Computed values

We ran r²SCAN on AgZn2Al6 [C2/c] and found that its reflectance (450 nm) is 88 %, its reflectance (550 nm) is 88 %, its reflectance (633 nm) is 88 % and its reflectance (650 nm) is 88 %.
We ran r²SCAN on CaNiSi [#12] and found that its interband ε2 (3 eV) is 7.5 and its interband ε2 (5 eV) is 5.9.
We ran r2SCAN+U on zinc manganite [#88] and found that its mean electron mass is 1.40 electron masses.
When Rb2Zn3O4 [C2/c] is calculated with r²SCAN, the field gradient Vzz (Rb) is -6.67 ×10²¹ V/m², the field gradient's asymmetry (Rb) is 0.45, the quadrupole coupling size (Rb) is 21.5 MHz and the highest NQR line (Rb) is 11.1 MHz.
When Mn₃RuTi₄ [#47] is calculated with r²SCAN, the log moment slope with log volume is 4.74 and the hydrostatic bulk modulus is 109 GPa.
When C18H20Li2O12 [P-1] is calculated with r2SCAN+rVV10, the field gradient Vzz (Li) is 0.137 ×10²¹ V/m², the field gradient's asymmetry (Li) is 0.45, the quadrupole coupling size (Li) is 0.133 MHz and the highest NQR line (Li) is 0.068 MHz.
We ran r²SCAN on AuY₂ [#62] and found that its mean Bader charge (Y) is 1.48 e and its mean Bader charge (Au) is -2.96 e.
When BiIn₂Mg [#123] is calculated with r2SCAN+rVV10, the interband ε2 (3 eV) is 13 and the interband ε2 (5 eV) is 2.4.
We ran r²SCAN on FeHfZn₁₁ [#12] and found that its energy of formation is -0.1 eV per atom.
When Ba₃Sb₃Y [#15] is calculated with r2SCAN+rVV10, the shear modulus is 20.8 GPa, the Young's modulus is 52.1 GPa, the Poisson ratio is 0.25, the density is 5.33 g/cm³, the hydrostatic bulk modulus is 34.9 GPa and the universal anisotropy index is 0.30.
When tetragonal CuInS₂ (110) covered by tetragonal AlInP₂ (100) [zincblende (110)] is calculated with r2SCAN+rVV10 with HSE06 band edges, the valence offset (film less substrate) is 0.109 eV and the conduction offset (film less substrate) is 1.11 eV.
When NiSb on GaSb(110) is calculated with r²SCAN, the interface energy is 0.67 J/m².
When Bi₂MgZr₃ [#115] is calculated with r2SCAN+rVV10, the volume is 23 Å³ per atom.
We ran HISS on H₂PtZr₂ [#139] (remark: without LO-TO splitting) and found that its top optical phonon is 1191 cm⁻¹.
When trigonal CaMg₂Sb₂ (0001) covered by cubic SrF₂ (111) is calculated with r2SCAN+rVV10 with HSE06 band edges, the valence offset (film less substrate) is -6.09 eV and the conduction offset (film less substrate) is 1.81 eV.
When Mg2Rh3Sb2 [R3m] is calculated with r²SCAN, the absorption of a small sphere in water (400 to 700 nm) is 21 μm²/μm³ and the absorption of a small sphere in water (700 to 1350 nm) is 5.6 μm²/μm³.
When N₂S₃Sm₄ [#12] (at 300 K) is calculated with r²SCAN, the lattice thermal conductivity within one 100 nm grain (a) is 2.7 W/(m K), the lattice thermal conductivity within one 100 nm grain (b) is 7.1 W/(m K) and the lattice thermal conductivity within one 100 nm grain (c) is 3.1 W/(m K).
We ran PBEsol on PbGeSi4N8 [I-4] and found that its volume is 11 Å³ per atom.
We ran r2SCAN with HSE06 band edges on the N_O defect in zinc antimonite [#135] (site 8g at 0.18 0.68 0.25, in the growth that favours it most) and found that its formation energy with Fermi level at valence band top (charge +3) is 1.43 eV, its formation energy with Fermi level at valence band top (charge +2) is 1.76 eV, its formation energy with Fermi level at valence band top (charge 0) is 2.95 eV and its formation energy with Fermi level at valence band top (charge -1) is 4.22 eV.
We ran r²SCAN on GaH₂K [#63] and found that its electronic permittivity is 5.23, its ionic permittivity is 3.15, its refractive index is 2.29, its birefringence is 1.150, its reflectance below the gap is 0.153 and its electronic polarisability is 10.0 Å³ per formula unit.
When Pt6InSb [P4/mmm] is calculated with r²SCAN, the mean Bader basin volume (Pt) is 17.2 Å³, the mean Bader basin volume (In) is 12.9 Å³ and the mean Bader basin volume (Sb) is 14.8 Å³.
When a trigonal BaMg₂P₂ (0001)/tetragonal WO₃ (001) stack is calculated with r2SCAN+rVV10, the work of separation is 1.04 J/m² and the shortest distance across is 1.69 Å.
When MgGe2O5 [Pmma] is calculated with HSE06, the net moment is 0.0 μB per atom.
When AuPtSc₂ [#123] is calculated with r²SCAN, the colour CIELAB (L*) is 70, the colour CIELAB (a*) is 10, the colour CIELAB (b*) is 32 and the colour CIELAB (C*) is 34.
We ran r²SCAN on AuCSc₃ [#74] and found that its energy of formation is -0.8 eV per atom.
We ran r²SCAN on Co₈Zn [#139] and found that its electrons per atom (filled shells, Co 3d) is 7.8, its band centre from the Fermi level (filled shells, Co 3d) is -2.84 eV, its electrons per atom (filled shells, Zn 3d) is 9.9 and its band centre from the Fermi level (filled shells, Zn 3d) is -7.66 eV.
We ran r²SCAN on BaTa6O16 [Amm2] and found that its calculated non-polar reference's band gap is 2.81 eV.
We ran HSE06 on the V_O defect in YAP (yttrium orthoaluminate) (site 4c at 0.48 0.25 0.58) (remark: further charges may be stable) and found that its zero phonon line (electron capture at charge +2) is 3.94 eV, its relaxation energy (electron capture at charge +2) is 1.27 eV, its mean phonon energy (electron capture at charge +2) is 64 meV, its lower bound on the Huang Rhys factor (electron capture at charge +2) is 19.8, its classical barrier to nonradiative capture (electron capture at charge +2) is 1.40 eV and its emission peak if radiative (electron capture at charge +2) is 2.67 eV.
When the Y_Ru defect in H₆NaRuY [#216] is calculated with HSE06 (remark: further charges may be stable), the transition level above valence band (+1/0) is 3.27 eV and the transition level below conduction band (+1/0) is 0.67 eV.
When the Alᵢ defect in Al₂InP₃ [#9] (in the growth that favours it most) is calculated with r2SCAN with HSE06 band edges (remark: further charges may be stable), the formation energy with Fermi level in mid gap is 3.45 eV.
We ran r²SCAN on Mo₃Ti₂V₂ [#166] and found that its states at the Fermi level per eV per atom of its element (Ti 3d) is 0.90, its states at the Fermi level per eV per atom of its element (V 3d) is 0.98 and its states at the Fermi level per eV per atom of its element (Mo 4d) is 0.54.
When GaP (110) contacted by Cd is calculated with r2SCAN with HSE06 band edges (remark: this method failed a lab check: a barrier's change between two contacts on one III–V crystal; this method failed a lab check: a barrier's change between two nitrides or other such compounds on Si or Ge), the electron barrier is 1.56 eV and the hole barrier is 0.674 eV.